Q: What does GGA-PBEsol give for trigonal In$_{3}$As$_{2}$Sb (P3m1, No. 156)?
A: The lowest optical phonon at the zone centre (negative if imaginary) is 32.07 cm⁻¹, the mean lattice thermal conductivity at 300 K is 10.12 W/(m K), the lattice thermal conductivity across the c axis at 300 K is 10.36 W/(m K), the lattice thermal conductivity along the c axis at 300 K is 9.632 W/(m K) and the mean lattice thermal conductivity at 300 K with a single isotope of each element is 10.14 W/(m K).

Task: estimate the HSE result for rhombohedral NaRu(CO$_{3}$)$_{2}$ (R$\bar{3}$, No. 148).
Answer: sizes of the largest moments within atomic spheres (Ru) 0.67 μB

Q: What does PET-MAD-S 1.6 (machine-learned potential) give for tetragonal Mg$_{2}$Cd$_{3}$ZnTe$_{6}$ (P$\bar{4}$m2, No. 115)?
A: The elastic constant C44 is 19.44 GPa, the Poisson's ratio (Hill average) is 0.337, the longitudinal speed of sound in a polycrystal is 3.376 km/s, the transverse speed of sound in a polycrystal is 1.673 km/s and the elastic Debye temperature is 173.5 K.

Q: What does r2SCAN+rVV10 give for C16H17ClN2O3 (P-1)?
A: The energy above hull is 191 meV/atom, the cohesive energy is 4.92 eV/atom and the density is 1.51 g/cm³.